Computed values

According to PBEsol+DMFT, Co2Pt3NiAu2 (P-1, no. 2) has an electronic specific heat coefficient of 133.36 mJ/(mol K²).

At the PBEsol+DMFT level, Zr6Cr3CuIr2 (Cmmm) shows an electronic specific heat coefficient of 59.00 mJ/(mol K²).

At the PBEsol+DMFT level, the (0001) surface plane of Co4Cu (R-3m, no. 166) (10.1 Å thick film) shows an electronic specific heat coefficient of 77.95 mJ/(mol K²).

According to PBEsol+DMFT, Cr3N (P-6m2, no. 187) (in the Co3N lattice) has an electronic specific heat coefficient of 17.216 mJ/(mol K²).

According to PBEsol+DMFT, a (100) film of Co3PtNi2 (thickness t ≈ 11 Å (ordered-cell indices)) has an electronic specific heat coefficient of 133.80 mJ/(mol K²).

At the PBEsol+DMFT level, HfCo2Cu (P4/mmm, no. 123) shows an electronic specific heat coefficient of 30.528 mJ/(mol K²).

According to PBEsol+DMFT, ScHf4Ti (Amm2, no. 38) has an electronic specific heat coefficient of 11.406 mJ/(mol K²).

According to PBEsol+DMFT, CoSe2 (cobalt diselenide) (C2/m, no. 12) has an electronic specific heat coefficient of 2.898 mJ/(mol K²). Experimentally, CoSe2 (phase not stated) has a Sommerfeld coefficient of 11.01 mJ/(mol K²) (polycrystal).

According to PBEsol+DMFT, V2IrNi2Si4 (P3m1) (-1% uniaxial strain along [0001]) has an electronic specific heat coefficient of 40.275 mJ/(mol K²).

At the PBEsol+DMFT level, Co3Cu (Pmmn, no. 59) shows an electronic specific heat coefficient of 100.80 mJ/(mol K²).

At the PBEsol+DMFT level, Fe4PtCo3 (C2/m) shows an electronic specific heat coefficient of 140.48 mJ/(mol K²).

At the PBEsol+DMFT level, the (010) surface plane of Zr6FeCo5 (Cmmm, no. 65) (6.7 Å thick film) shows an electronic specific heat coefficient of 36.71 mJ/(mol K²).